DFT results

1. barium indium telluride (BaIn4Te7) (Pmn2_1, #31): r2SCAN+rVV10 bulk modulus 18 GPa
2. strontium palladium gallium silicide (SrPdGaSi2) (I-4m2, #119): DFT (r2SCAN) bulk modulus 90 GPa
3. calcium bismuth manganese oxide (Ca3BiMn4O12) (Pm, #6): DFT (r2SCAN) bulk modulus 190 GPa
4. Ca-Mg-Co compound CaMg2Co9 (R-3m, #166): DFT (r2SCAN) bulk modulus 120 GPa
5. palladium tin telluride (Pd9Sn2Te) (P4/mmm, #123): DFT (r2SCAN) bulk modulus 156 GPa
6. potassium copper hafnium sulfide (KCuHfS3) (Cmcm, #63): DFT (r2SCAN) bulk modulus 45 GPa
7. Cu3BS4 (P-43m, #215): DFT (r2SCAN) bulk modulus 104 GPa
8. Y5GeSe5 (C2/m): r2SCAN+rVV10 bulk modulus 67 GPa
9. chromium titanium telluride (CrTi3Te6) (R-3, #148): DFT (r2SCAN) bulk modulus 44 GPa
10. Sc-Ru-Sn compound Sc5Ru4Sn (P4/mmm, #123): DFT (r2SCAN) bulk modulus 127 GPa
11. C16H12O2 (P2_1, #4): r2SCAN+rVV10 bulk modulus 13 GPa
12. strontium calcium iron oxide (SrCaFeO4) (I4mm, #107): r2SCAN+U bulk modulus 134 GPa
13. Nb-V-Fe compound Nb2V3Fe (P6_3/mmc, #194): DFT (r2SCAN) bulk modulus 189 GPa
14. La3Y3ScSe8 (R-3m): r2SCAN+rVV10 bulk modulus 71 GPa
15. La-Mn-Al compound La2MnAl3 (R-3m, #166): DFT (r2SCAN) bulk modulus 65 GPa
16. C15 HfNi2 (Fd-3m, #227): DFT (r2SCAN) bulk modulus 195 GPa